DFT results

Task: estimate the r2SCAN+U result for CuCdO2 (#88).
Answer: cell volume V 365.8 Å³ and number of formula units Z 8

Q: What does PET-MAD-S 1.6 (machine-learned potential) give for Ba4RhAsBr2 (P2/m)?
A: The cell volume V is 293.4 Å³, the number of formula units Z is 1 and the volume per atom is 36.67 Å³.

Q: What does GGA-PBEsol give for KNaCa2I2Br4 (#38)?
A: The cell volume V is 652.9 Å³, the number of formula units Z is 2 and the volume per atom is 32.64 Å³.

Task: estimate the r²SCAN result for CdCr3S4 (Pmn21).
Answer: cell volume V (Z = 2) 319.2 Å³

Task: estimate the MACE-MPA-0 (machine-learned potential) result for LiTaO3 (C2/c).
Answer: cell volume V (Z = 8) 499.6 Å³

Q: What does Stillinger-Weber (force field) give for ordered HgSe0.25Te0.75 (#156)?
A: The cell volume V is 258.0 Å³, the number of atoms in the cell is 8 and the volume per atom is 32.25 Å³.

Task: estimate the r²SCAN result for V64AlSi31C32 (#187).
Answer: cell volume V (128 atoms) 1432 Å³ and volume per atom 11.19 Å³

Q: What does GGA-PBEsol give for CuO (copper(II) oxide) (#186)?
A: The cell volume V is 44.06 Å³ and the number of formula units Z is 2.

Task: estimate the PBE+D3 result for CdHgSSe (P3m1).
Answer: cell volume V 106.9 Å³ and number of atoms in the cell 4

Q: What does rev-vdW-DF2 give for NaB15 (#74)?
A: The cell volume V (64 atoms) is 504.3 Å³.

Task: estimate the GGA-PBEsol result for CsAg2Bi (#141).
Answer: cell volume V (Z = 4) 627.7 Å³

Q: What does r2SCAN+rVV10 give for NaMgAl2SbTe3 (Cm)?
A: The cell volume V (16 atoms) is 518.6 Å³.

Q: What does MACE-MPA-0 (machine-learned potential) give for Na2CuAsO4 (P1) (remark: doubtful)?
A: The cell volume V is 113.3 Å³ and the number of formula units Z is 1.

Task: estimate the PET-OMAD-S (machine-learned potential) result for ScTaInC (P63mc).
Answer: cell volume V (8 atoms) 129.9 Å³

Task: estimate the r²SCAN result for MnRh2Zn (P4/mmm).
Answer: cell volume V 54.20 Å³ and number of atoms in the cell 4

Task: estimate the r²SCAN result for Cd3ZnS4 (#166).
Answer: cell volume V (hexagonal axes) 461.7 Å³ and number of formula units Z 3